formula, space group, method, calculated absorption onset energy minus bandgap [eV], lowest photon energy with direct absorption coefficient α_dir ≥ 10 μm⁻¹ [eV], coefficient of direct absorption for 589 nm light [per μm], ideal solar cell efficiency for a 0.5 μm thick absorber with direct absorption only [%]
CuPuBr₆, C2/m, r²SCAN+rVV10 shifted to the HSE06 gap, 0.32, 2.19, 1.2, 19.1